First-principles data

Within r²SCAN + SOC, K2LiGaSb2 (Ibam) is found to have a SOC-induced valence-band spin splitting of 0.00 meV, a VB spin-splitting coefficient α of 0.00 eV Å, a conduction-band spin splitting of 0.00 meV and a conduction-band spin-splitting coefficient α of 0.00 eV Å.

Within r²SCAN + SOC, n-type carriers in Ag2ZnScF7 (Imm2) is found to have a Seebeck coefficient α for a doping density of 1e+18/cm³ at 600 K of -515 uV/K, a Seebeck coefficient α for a doping density of 1e+19/cm³ at 600 K of -318 uV/K and a Seebeck coefficient α for a doping density of 1e+20/cm³ at 600 K of -140 uV/K.

Within DFT (PBEsol), a neutral Li interstitial in NaLaTi2O6 (Pmn21) (40-atom cell) (remark: doubtful) is found to have a net magnetic moment of the simulation cell (spin only) of 0.324 Bohr magnetons and a largest atomic spin magnetic moment of 0.039 Bohr magnetons.

a film of NaYS2(0001) on BaHfN2(001), lattice match 2 was studied in r²SCAN+rVV10, where its work of separation W_sep equals 0.754 J/m^2, its smallest cross-interface atomic separation equals 2.24 angstrom and its interfacial dipole shift equals -0.834 eV.

NaLaRu2O8 (P1) was studied in hybrid DFT (HSE06), where its maximum absolute local magnetic moment on Ru (atomic-sphere integration) equals 0.83 Bohr magnetons and its maximum absolute local magnetic moment on O (atomic-sphere integration) equals 0.23 Bohr magnetons.

CrPt (P4/mmm) was studied in optB86b-vdW, where its volume per atom equals 13 Å3/atom.

Sc8P3Te3Se (R-3m) was studied in DFT (r2SCAN), where its 400–700 nm absorption cross section per volume of a sphere in water in the small-particle limit equals 15 μm²/μm³ and its 700–1350 nm absorption cross section per volume of a sphere in water in the small-particle limit equals 11 μm²/μm³.

C10H21ClN2O (P21) was studied in r²SCAN+rVV10, where its effective mass of electrons equals 6.20 m_0.

Within DFT (r2SCAN), Ba2CN2BrCl (P1) is found to have a volume per atom of 26 Å3/atom.

YHf3N4 (R-3m) was studied in DFT (r2SCAN), where its volume per atom equals 12 Å3/atom.

Sr2SnSbAs (P21/m) (at T = 600 K) was studied in r²SCAN+rVV10, where its frequency below which phonons contribute 50% of κL in 100 nm grains equals 38 1/cm and its frequency below which phonons contribute 90% of κL in 100 nm grains equals 86 1/cm.

La3O3S (R-3) was studied in DFT (r2SCAN), where its elastic constant C11 equals 154 GPa, its elastic constant C12 equals 72.6 GPa, its elastic constant C13 equals 56.6 GPa, its elastic constant C33 equals 133 GPa, its elastic constant C44 equals 50.9 GPa and its elastic constant C14 equals 0.1 GPa.

Sc2Al (P63/mmc) was studied in DFT (r2SCAN), where its crystal density equals 3.04 g/cm³, its energy relative to competing phases equals -20 meV per atom, its E_coh equals 4.26 eV per atom and its Fermi-level density of states equals 0.90 per eV per atom.

Within DFT (r2SCAN), Ba3HfSn2O9 (P-3m1) is found to have a Ba root mean square displacement (1D RMSD) at 298 K of 0.075 angstrom, a Hf root mean square displacement (1D RMSD) at 298 K of 0.052 angstrom, a Sn root mean square displacement (1D RMSD) at 298 K of 0.050 angstrom and an O root mean square displacement (1D RMSD) at 298 K of 0.087 angstrom.

Mg4VO5 (I4/m) (double counting: following, bands: r2scan, kelvin: 600) was studied in r²SCAN+DMFT at 600 K, where its proportion of states on the magnetic ions at the poorer edge of the DMFT band gap, defined as 0 if the gap is absent or set by a broad band equals 0.00 %.

Within r²SCAN+rVV10, Rb3LaNp2Te6 (C2/m) is found to have a VB effective density of states at room temperature of 1.1e+19 per cm³, a ΔE to next VB (same spin) of 0.26 eV and an energy separation between the spin-up and spin-down valence-band maxima of 0.93 eV.

Within HSE06 + SOC, the Al0.625Ga0.375As0.625P0.375–AlAs1−xPx (x = 0.3125) heterointerface grown on AlAs(001) is found to have a CBO (AlAs0.6875P0.3125 relative to Al0.625Ga0.375As0.625P0.375) of -0.173 eV, a VBO (Al0.625Ga0.375As0.625P0.375 relative to AlAs0.6875P0.3125) of 0.202 eV, a computed energy gap of Al0.625Ga0.375As0.625P0.375 of 1.879 eV and a computed energy gap of AlAs0.6875P0.3125 of 1.909 eV.

Within r²SCAN+rVV10, Cd3In2Br8 (C2/m) is found to have an electron effective mass along a direction 30° from [101] of 0.35 m_0, an electron effective mass me* along the b direction of 0.55 m_0 and an electron effective mass along a direction 13° from [10−1] of 1.0 m_0.

Within r²SCAN+U, FeO (C2/c) is found to have a spin polarisation of the current along its most favourable direction of 0.00 %, a maximum altermagnetic spin splitting of 0.00 eV, an average altermagnetic (AM) splitting of opposite-spin bands of 0.000 eV and a stabilization energy of the best altermagnetic state over the best non-altermagnetic state of -18.7 meV per magnetic atom.

As2TeO8 (P21/c) was studied in hybrid DFT (HSE06), where its computed E_gap equals 3.4 eV.

Within DFT (r2SCAN), Pt5TlAs (P4/mmm) is found to have an interband part of Im ε(ω) at a photon energy of 0.5 eV of 12, an interband part of Im ε(ω) at a photon energy of 0.75 eV of 25, an interband part of Im ε(ω) at a photon energy of 1 eV of 51, an interband part of Im ε(ω) at a photon energy of 1.25 eV of 54, an interband part of Im ε(ω) at a photon energy of 1.5 eV of 39 and an interband part of Im ε(ω) at a photon energy of 2 eV of 34.

C17H14N2O (P-1) was studied in r²SCAN+rVV10, where its computed lowest direct bandgap equals 2.76 eV.

Cd2NiTeO6 (P21/c) was studied in r²SCAN+U, where its computed E_gap equals 1.9 eV.

Within DFT (r2SCAN), InP4N7 (Pmn21) is found to have a rigidity modulus of 96.9 GPa, an E of 228 GPa, a Poisson ratio of 0.18, a crystal density of 3.93 g/cm³, a bulk modulus under hydrostatic loading of 118 GPa and a universal elastic anisotropy index of 0.07.